- Nb2AlC MAX phase (space group P63/mmc): PBE0 volume of the unit cell 115.8 Å³, number of atoms in the cell 8
- ThGa2B2 (space group I4/mmm, no. 139): r²SCAN cell volume (10 atoms) 147.6 Å³
- W2O3Br4 (space group C2/m): r²SCAN+rVV10 volume of the conventional unit cell 394.7 Å³, number of formula units Z 2
- RbScTe2 (space group R-3m, no. 166): r²SCAN+rVV10 volume of the conventional unit cell (hexagonal axes) 3236 Å³, number of atoms in the cell 96, volume per atom 33.71 Å³
- Pb3HgZn3S7 (space group R3m): LDA cell volume (hexagonal axes, Z = 3) 1059 Å³
- Re2BeSi3 (space group I4/mmm, no. 139): r²SCAN unit cell volume (24 atoms) 295.0 Å³, volume per atom 12.29 Å³
- HfTeS4 (space group C2/m, no. 12): r²SCAN+D3(BJ) unit cell volume (12 atoms) 282.8 Å³
- TiSHCl (space group R3m, no. 160): HSE06+D3 volume of the conventional unit cell (hexagonal axes) 175.1 Å³, number of atoms in the cell 12
- Y2RuAl (space group P4/mmm, no. 123): HSE volume of the unit cell (Z = 1) 86.25 Å³
- Pd5Ag2Bi (space group I4/mmm, no. 139): PET-MAD-S 1.6 (machine-learned potential) conventional cell volume (16 atoms) 267.1 Å³
- Fe5Co3 (space group R-3m): r²SCAN conventional cell volume (hexagonal axes, 24 atoms) 273.6 Å³
- K3USb2Se6 (space group C2/m, no. 12): r²SCAN+rVV10 unit cell volume (24 atoms) 707.8 Å³
- C6H4S4 (space group P2_1/c, no. 14): HSE06+D3 cell volume 799.3 Å³, number of atoms in the cell 56, volume per atom 14.27 Å³
- Sc2BiO2 (space group I4/mmm, no. 139): GGA-PBEsol conventional cell volume (10 atoms) 167.2 Å³
- In2GaAs2Sb (space group P3m1): r²SCAN unit cell volume (6 atoms) 172.5 Å³
- Cr2OsO6 (space group P42/mnm): r²SCAN+U unit cell volume (18 atoms) 182.0 Å³